DFT results

Calculations on Ca3Ga2P4 [Pnnm, no. 58] with r²SCAN yield an avg. Bader vol. (Ca) of 13.8 Å3, an avg. Bader vol. (Ga) of 15.1 Å3 and an avg. Bader vol. (P) of 31.7 Å3.